Formula & Symmetry & Functional & Remark & Result \\
\hline
MgTi5Co6 & Immm & r2SCAN & - & ω$_p$ 2.88 eV; RMS Fermi velocity 3.51 ×10⁵ m/s; ρλ 22.9 ×10⁻¹⁶ Ω m²; smallest intraband plasma frequency 2.46 eV; maximum Drude plasma frequency 3.11 eV; figure of merit ρλ along the optimal transport axis 19.7 ×10⁻¹⁶ Ω m² \\
Rb$_2$Cu$_2$PuS$_4$ & C2/m & r2SCAN & - & maximum integrated spin magnetization within an atomic sphere 4.21 μB \\
CdMg3Se2Te2 & R3m & DD-r²SCANH & - & calculated minimum direct band gap 2.747 eV \\
amorphous S-Si-In-As (13 at.% Si, 10 at.% In and 6 at.% As, balance S) & - & r²SCAN+rVV10 & a learned potential made the glass & constant-volume specific heat (harmonic approximation, 100 K) 0.293 J/(g K); constant-volume specific heat (harmonic approximation, 150 K) 0.384 J/(g K); constant-volume specific heat (harmonic approximation, 200 K) 0.444 J/(g K); constant-volume specific heat (harmonic approximation, 250 K) 0.483 J/(g K); constant-volume specific heat (harmonic approximation, 300 K) 0.509 J/(g K); constant-volume specific heat (harmonic approximation, 400 K) 0.540 J/(g K) \\